Calculated properties

compound & space group & system & method & formation energy for E$_F$ in the middle of the band gap [eV] \\
\hline
CoAsS (cobalt sulfarsenide) & Pmn2$_1$ & H$_{\mathrm{i}}$ defect, defect formation energy minimized over growth conditions & r2SCAN with HSE06 band edges & 2.01 \\